Simulation summary

Compound  Symmetry  Method  Modulus of rigidity (G) [GPa]  E-modulus [GPa]  Poisson's ratio  Theoretical density [g/cm3]  B [GPa]  Elastic anisotropy index Aᵁ  experimental value
Al3 Pd1  P2₁/m, monoclinic  r²SCAN  40.6  109  0.34  4.98  104  4.0  Al3 Pd1 (phase not stated): density = 4.583 g/cm³ (X-ray)